{"compound": "GdNpO₄", "space_group": "#123", "method": "r2SCAN meta-GGA", "closest Np–O contact distance [Å]": 2.27, "closest Gd–O contact distance [Å]": 2.37}
{"compound": "Ba13Bi11O36", "space_group": "P-1", "system": "(-121) surface, ending in Ba10O9 (out of Ba12O10) over O", "method": "r2SCAN meta-GGA", "work function Φ [eV]": 2.6}